Computed values

Crystal & Symmetry & Theory & Result \\
\hline
Ga2HfCl6 & Fm-3m & r2SCAN+rVV10 & cell volume V (Z = 4) 926.3 Å³ \\
Ga₃AlP₂Bi₂ & Amm2 & DFT-PBEsol & cell volume V 406.9 Å³; number of formula units Z 2; volume per atom 25.43 Å³ \\